| formula | space group | method | change in cohesive energy on going from DFT to diffusion QMC [eV atom⁻¹] |
|---|---|---|---|
| ClF3 | Imm2 | diffusion Monte Carlo on cohesion (with LDA's fixed nodes, against r2SCAN+rVV10) | -0.26 |